When tetragonal MnCdBi [No. 129] is calculated with the learned potential PET-OMATPES, at its own relaxed structure and not DFT's, the MLIP-relaxed volume is 23.75 A^3/atom, the MLIP formation energy (MLIP-relaxed structures) is -0.029 eV per atom and the machine-learned force field energy above the hull of competing phases at MLFF-optimised geometries is 54 meV atom⁻¹.
When ZrRu3C [Pm-3m] is calculated with GGA-PBEsol, the calculated energy band gap is 0.00 eV.
We ran r²SCAN on tetragonal Sr4Ni2Ti2O11 [No. 123] and found that its atomic volume is 11.9 A^3/atom.
When Li2Te [Pnma] is calculated with r²SCAN, the magnetic moment per atom is 0.00 Bohr magnetons per atom.
We ran r²SCAN on orthorhombic CsPt4P2 [No. 65] and found that its atomic volume is 20.8 A^3/atom.
We ran the Bethe-Salpeter equation (on r2SCAN's bands) on trigonal B2O3 [No. 145] and found that its S1 exciton binding energy (BSE) is 1.101 eV, its splitting between the lowest singlet and the lowest bright exciton is 11 meV, its energy difference ΔE between the first non-dark singlet state and the lowest singlet state is 0.000 meV, its total oscillator strength per unit volume of the lowest-energy bright exciton is 0.92 per nm³, its first bright exciton's oscillator strength in its most strongly absorbed polarisation is 1.4 per nm³ and its exciton singlet–triplet splitting is 211.6 meV.
We ran r²SCAN on orthorhombic YPt2Ga3 [No. 65] and found that its volumetric mass density is 10.91 g/cc, its atomisation energy per atom is 4.80 eV per atom and its total DOS at the Fermi energy is 0.29 per eV per atom.
We ran r²SCAN on hexagonal Sc2Fe3As [No. 194] and found that its volumetric mass density is 6.19 g/cc, its formation energy with respect to competing phases is 146 meV atom⁻¹, its atomisation energy per atom is 4.62 eV per atom and its total DOS at the Fermi energy is 0.67 per eV per atom.
We ran GGA-PBEsol on CdZn2SSe2 [I-4m2] and found that its formation enthalpy is -0.65 eV per atom.
We ran r²SCAN on orthorhombic Ti2ZnAl3 [No. 65] and found that its ρph(300 K) along the best-conducting direction (r2SCAN) is 12.53 micro-ohm cm.
We ran PET-OMat-S+D3(BJ) (machine-learned potential) on a freestanding sheet of monoclinic BiSbTe3 [No. 10] (2-layer stack) and found that its cleavage energy Ecl is 0.40 J m⁻².
We ran GGA-PBEsol on TiRu2Ta [P4/mmm] and found that its lowest zone-center optical phonon frequency (negative if imaginary) is 128.5 1/cm, its phonon resistivity ρph perpendicular to c at T = 300 K is 38.05 micro-ohm cm, its ρph(300 K) along c is 35.72 micro-ohm cm, its λe-ph is 0.822 and its electronic mean free path ℓ at 300 K is 4.035 nm.
When tetragonal U2As3 [No. 129] is calculated with GGA-PBE, the maximum on-site magnetic moment is 1.95 μ_B, the magnetization is 0.00 T, the magnitude of the spin polarization at the Fermi level is 0.0 % and the energy of the lowest non-ferromagnetic order relative to the ferromagnetic state is -7 meV per magnetic atom.
When tetragonal Ba2Mg2Bi2O [No. 139] is calculated with r2SCAN+rVV10, the bulk modulus B is 41 GPa.
We ran r²SCAN on hexagonal LaCu2 [No. 191] and found that its calculated energy band gap is 0.00 eV.
We ran r2SCAN with spin-orbit coupling on orthorhombic Rb4CuAlTe4 [No. 23] and found that its r²SCAN valence-band split-off gap Δso is 0.284 eV, its spin splitting at the top of the valence band with the r2SCAN meta-GGA is 3 meV, its Rashba spin-orbit coupling strength at the top of the valence band in r2SCAN is 0.03 eV Å, its r²SCAN spin-splitting energy ΔE at the CBM is 0.000 meV and its Rashba parameter at the conduction band minimum (r2SCAN) is 0.01 eV Å.
When monoclinic ScInAl4N6 [No. 8] is calculated with PET-OMAD-S+D3(BJ) (machine-learned potential), the formation enthalpy is -1.31 eV per atom.
We ran r²SCAN on monoclinic LiAgCl4 [No. 12] and found that its atomic volume is 23.0 A^3/atom.
When hexagonal Dy3IrAl3Si2 [No. 189] is calculated with GGA-PBE, the atomic volume is 19.4 A^3/atom.
We ran optB88-vdW on KInSe2 [P-4m2] (remark: doubtful: the cell is unstable against strain in DFT) and found that its stiffness matrix element C11 is 47.66 GPa, its stiffness matrix element C12 is 6.52 GPa, its stiffness matrix element C13 is 20.35 GPa, its stiffness matrix element C33 is 54.47 GPa and its stiffness matrix element C44 is -13.21 GPa.
We ran r2SCAN+rVV10 on tetragonal K2PdH4 [No. 139] and found that its orientation-averaged dn/dp is 22.72 10⁻³ per GPa, its stress-optical constant C_max is 9.8 per TPa, its max. AOFM for longitudinal acoustic waves is 10.23 10⁻¹⁵ s³/kg and its Brillouin figure (n⁷p²/ρv)_max is 140.6 10⁻⁹ m² s/kg.
When rhombohedral RbYS2 [No. 166] is calculated with PET-OMAD-S (machine-learned potential) (remark: without LO-TO splitting), the highest optical phonon frequency at Γ is 264 1/cm.
We ran r²SCAN on monoclinic W2ReOs4BeB2 [No. 10] and found that its atomic volume is 12.1 A^3/atom.
We ran r2SCAN+rVV10 on tetragonal HgGaBSe4 [No. 82] and found that its volumetric mass density is 6.04 g/cc and its atomisation energy per atom is 3.36 eV per atom.
When YCuSi [P63/mmc] is calculated with phonons alone in r2SCAN, at 300 K, the electron mean free path λ at 300 K (r2SCAN) is 8.5 nm.
We ran HSE06 on trigonal Li2Mg(CN2)2 [No. 164] and found that its calculated energy band gap is 5.11 eV.
We ran GGA-PBEsol on rock-salt HfN [No. 225] (external pressure of 4.5 GPa) (remark: doubtful) and found that its λe-ph is 0.698.
We ran GGA-PBE on tetragonal Th3Si2 [No. 127] and found that its formation enthalpy is -0.66 eV per atom. In the lab, it shows a formation enthalpy of -279.6 kJ/mol (298 K).
When trigonal TlLu(SO4)2 [No. 147] is calculated with r2SCAN+rVV10, the volumetric mass density is 5.24 g/cc, the formation energy with respect to competing phases is 19 meV atom⁻¹ and the atomisation energy per atom is 5.06 eV per atom.
We ran PBE on Pd(111)-supported Pd3Pt with an intermediate silver layer (strain −0.5%, temperature 0 °C) and found that its εd − EF is -1.73 eV, its energy of the most favorable exchange with the second layer is 0.21 eV, its energy change upon adsorption of CO is -1.82 eV and its CO coverage θ is 0.50 ML.
When rhombohedral Tl3SbSe3 [No. 160] is calculated with optB86b-vdW, the atomic volume is 30.3 A^3/atom.
We ran GGA-PBEsol on hcp Ni (-1.6% uniaxial strain parallel to [1-100]) and found that its lowest zone-center optical phonon frequency (negative if imaginary) is 136.7 1/cm.